ZnO; GGA-PBE; volume of the conventional unit cell (4 atoms): 49.93 Å³